## Ta3VPt4 in I4/mmm, No. 139
LDA results
remark: doubtful: it includes the strain energy of another functional's geometry
energy of mixing from VPt and TaPt in the P4/mmm structure: 9.662 meV/atom